r2SCAN+U run on MgMnTiO4 (Imma, No. 74) finished: highest magnetic moment on any atom = 4.02 μ_B, volume magnetization μ0M = 0.00 T, E(lowest non-FM order) − E(FM) = -10 meV per magnetic atom